Hf6NiAs2 in P-62m
functional: r2SCAN meta-GGA
CIELAB lightness L*: 77
color coordinate a*: 4
b* value: 3
chroma (C*_ab): 5

Y2AgC in R-3m
functional: r2SCAN meta-GGA
CIELAB lightness L*: 74
color coordinate a*: 1
b* value: -3
chroma (C*_ab): 3

LaScP in P4/nmm
functional: r2SCAN meta-GGA
CIELAB lightness L*: 68
color coordinate a*: -1
b* value: 10
chroma (C*_ab): 10

Sc₄TiPd₅ in P4/mmm
functional: r2SCAN meta-GGA
CIELAB lightness L*: 71
color coordinate a*: 11
b* value: 21
chroma (C*_ab): 24

Rh₄Pt₃Zn in C2/m
functional: r2SCAN meta-GGA
CIELAB lightness L*: 89
color coordinate a*: 1
b* value: 4
chroma (C*_ab): 4

ScTi₂InC in P4/mmm
functional: r2SCAN meta-GGA
CIELAB lightness L*: 76
color coordinate a*: -1
b* value: -6
chroma (C*_ab): 6

Sr₂Zn₅In in Cmcm
functional: r2SCAN meta-GGA
CIELAB lightness L*: 84
color coordinate a*: -1
b* value: 10
chroma (C*_ab): 11

Ba₃Nb₂S₇ in I4/mmm
functional: r2SCAN+rVV10
CIELAB lightness L*: 59
color coordinate a*: -3
b* value: -11
chroma (C*_ab): 11

AgGeS₂ in Pmn2₁
functional: r2SCAN meta-GGA
CIELAB lightness L*: 60
color coordinate a*: 3
b* value: 4
chroma (C*_ab): 5

NbV₂Si in Cmcm
functional: r2SCAN meta-GGA
CIELAB lightness L*: 78
color coordinate a*: 0.00
b* value: 2
chroma (C*_ab): 2

YAuIn₅ in P4/mmm
functional: r2SCAN meta-GGA
CIELAB lightness L*: 86
color coordinate a*: -1
b* value: 4
chroma (C*_ab): 4

Ba₂MgTaO₆ in Fm3̄m
functional: r2SCAN meta-GGA
CIELAB lightness L*: 33
color coordinate a*: -4
b* value: -6
chroma (C*_ab): 8